tetragonal Mo5Si3 (space group I4/mcm), dilute Ca solute by r2SCAN (remark: it replaces Mo; with a chemical potential of -0.31 eV for the replaced atom) -> solution energy relative to the elemental solute 1.59 eV
erbium metal (space group P63/mmc), dilute Al impurity by r2SCAN (remark: it replaces Er) -> solution energy relative to the elemental solute -0.19 eV, solution energy referenced to the solute chemical potential at saturation 0.82 eV, solute-induced volume change -20.9 Å³ per solute atom
L12 MnNi3 (space group Pm-3m), dilute Ba impurity by r2SCAN (remark: it replaces Mn; with a chemical potential of -0.81 eV for the replaced atom) -> solution energy relative to the elemental solute 4.17 eV
Mg2CoIr5B2 (space group P4/mbm), dilute Fe impurity by r2SCAN (remark: it replaces Co; with a chemical potential of -0.34 eV for the replaced atom) -> solution energy relative to the elemental solute -0.87 eV
Cr3C (space group Pnma), dilute Sc solute on Cr's site by r2SCAN (remark: with a chemical potential of 0.0 eV for the replaced atom) -> solution energy relative to the elemental solute 0.29 eV
Mg5Pd2 (space group P63/mmc), dilute Al impurity by r2SCAN (remark: it replaces Mg; with a chemical potential of -0.11 eV for the replaced atom) -> solution energy relative to the elemental solute -0.81 eV
SrRu2P2 (space group I4/mmm), dilute Ga impurity by r2SCAN (remark: it replaces P; with a chemical potential of -2.35 eV for the replaced atom) -> solution energy relative to the elemental solute -0.84 eV
Nb6Zn7 (space group R-3m), dilute Al solute by r2SCAN (remark: it replaces Zn; with a chemical potential of -0.38 eV for the replaced atom) -> solution energy relative to the elemental solute -1.05 eV